| Crystal | Space group | Functional | Result |
|---|---|---|---|
| SrHfCoAs$_{2}$ | I$\bar{4}$m2, no. 119 | vdW-DF2 | volume of the unit cell (10 atoms) 233.6 Å³ |
| LaAlO$_{3}$ (lanthanum aluminate) | R$\bar{3}$, no. 148 | GGA-PBE | cell volume V (hexagonal axes) 386.0 Å³; number of atoms in the cell 30; volume per atom 12.87 Å³ |
| LiHf$_{2}$ZrS$_{6}$ | P$\bar{3}$1m, no. 162 | r²SCAN | cell volume (Z = 1) 214.7 Å³; volume per atom 21.47 Å³ |
| TaTiSi$_{2}$ | Pmmm, no. 47 | GGA-PBEsol | volume of the conventional unit cell (Z = 1) 59.24 Å³ |
| V$_{3}$GeC | Cmcm, no. 63 | r2SCAN+rVV10 | unit cell volume 236.2 Å³; number of formula units Z 4 |
| Y$_{2}$PSe | Cmcm, no. 63 | GGA-PBEsol | volume of the unit cell 365.2 Å³; number of atoms in the cell 16 |
| InGe$_{2}$TaTe$_{8}$ | Cm, no. 8 | rev-vdW-DF2 | unit cell volume 739.6 Å³; number of atoms in the cell 24; volume per atom 30.82 Å³ |
| NbS$_{2}$IBr | P$\bar{1}$, no. 2 | r2SCAN+D3(BJ) | unit-cell volume 266.0 Å³; number of atoms in the cell 10; volume per atom 26.60 Å³ |
| 1T-palladium ditelluride | - | r2SCAN+rVV10 | volume of the conventional unit cell (Z = 1) 73.38 Å³; volume per atom 24.46 Å³ |
| ordered Ga$_{2}$Se$_{1.5}$S$_{0.5}$Te | Cm, no. 8 | GGA-PBEsol | cell volume V (20 atoms) 547.3 Å³; volume per atom 27.37 Å³ |
| Ga$_{3}$AlAs$_{4}$ | Pm, no. 6 | DFT-LDA | conventional cell volume 177.5 Å³; number of formula units Z 1 |
| VTaC$_{2}$ | P4/mmm, no. 123 | SevenNet-0 (machine-learned potential) | unit cell volume (Z = 1) 40.95 Å³ |